First-principles data

Compound & Symmetry & Method & Unit cell volume (Z = 2) [Å³] \\
\hline
BeS (beryllium monosulfide) & P-3m1, #164 & r2SCAN+rVV10 & 63.18 \\